Computed values

[r²SCAN] Lu(CH₃ON)₂(HCO₂)₃ (space group C2): powder SHG coefficient = 0.24 pm/V, largest second-harmonic generation d coefficient for all-parallel polarisations = 0.37 pm/V, Miller's rule coefficient Δ = 0.060 pm/V
[r²SCAN] ZrPtZn₃ (space group P2₁/m): elastic constant C11 = 165 GPa, elastic constant C12 = 120 GPa, elastic constant C13 = 91.8 GPa, elastic constant C22 = 208 GPa, elastic constant C23 = 98.1 GPa, elastic constant C33 = 242 GPa
[r²SCAN] Sc₄Nb₂In₃C₃ (space group C2/c): DOS(EF) = 0.49 per eV per atom
[r²SCAN] Ti12ZnAl3 (space group P4/mmm): highest spin moment in any atom-centred sphere = 0.56 μ_B, energy change from the most favourable altermagnetic order to the most favourable competing order = -6.7 meV per magnetic atom
[r²SCAN] zirconium monoarsenide (space group Fm3̄m): mass per unit volume = 6.78 g/cm3, decomposition energy (negative if stable) = 65 meV atom⁻¹, crystal binding energy relative to isolated atoms = 5.55 eV per atom, total DOS at the Fermi energy = 0.50 per eV per atom
[r²SCAN and r²SCAN+rVV10] Si2SeS3 (space group Cm): refractive index with the optical electric field at polar angle 57° from the z-axis and azimuthal angle 180° from the x-axis = 1.862, refractive index with the optical electric field at polar angle 33° from the z-axis and azimuthal angle 0° from the x-axis = 1.946, refractive index for light polarized along the b axis = 2.253
[r²SCAN] BaLa2In2O7 (space group P42/mnm), self-trapped electron (remark: no self-trapped carrier was found): E_trap = 0.00 eV
[r²SCAN] MgRhIn₅ (space group P4/mmm): 4d-projected electron count per Rh site in the occupied bands = 8.5, band center ε_4d − EF of occupied Rh states = -2.46 eV, 5s-projected electron count per In site in the occupied bands = 1.2, band center ε_5s − EF of occupied In states = -5.63 eV, 5p-projected electron count per In site in the occupied bands = 2.1, band center ε_5p − EF of occupied In states = -3.55 eV
[HSE] InGa₅As₆ (space group P31m), [112̄0] axis strained uniaxially by -3%: calculated bandgap energy = 0.9 eV
[r²SCAN] Co₂NiInN (space group P4/mmm): reflectance at 450 nm = 38 %, reflectance at 550 nm = 43 %, reflectance at 633 nm = 44 %, reflectance at 650 nm = 45 %
[r²SCAN] Be4GeSiSe4 (space group R3m): atomic volume = 18 A^3/atom
[r²SCAN+rVV10] NH₄BeCl₃ (space group P1): effective mass of electrons = 0.47 m_e
[GGA-PBEsol] CaNiSi₂ (space group R3̄m): directionally averaged resistivity–mean free path product = 15.24 10⁻¹⁶ Ω m², bulk resistivity × MFP, basal plane = 13.40 10⁻¹⁶ Ω m², c-axis resistivity–mean free path product = 21.03 10⁻¹⁶ Ω m², νH = 0.258, longitudinal wave velocity of the polycrystalline aggregate = 6.529 km/s, polycrystalline transverse sound velocity = 3.731 km/s
[r²SCAN] EuRu(PO4)2 (space group C2/m): 5d-projected electron count per Eu site in the occupied bands = 0.8, band center ε_5d − EF of occupied Eu states = -5.46 eV, 4f-projected electron count per Eu site in the occupied bands = 6.6, band center ε_4f − EF of occupied Eu states = -0.71 eV, 4d-projected electron count per Ru site in the occupied bands = 6.0, band center ε_4d − EF of occupied Ru states = -3.30 eV
[r²SCAN] (121) HfVW surface (space group Imma): WF = 3.9 eV
[r²SCAN+rVV10] KNaSe₅ (space group Cm): electron effective mass for density of states calculations = 0.99 m_e, Nc at 300 K = 2.5e+19 per cm³, energy difference between the first and second conduction bands = 0.42 eV, effective mass of a hole (m*h) = 0.43 m_e, mdh* = 0.51 m_e, effective DOS Nv (T = 300 K) = 9.2e+18 per cm³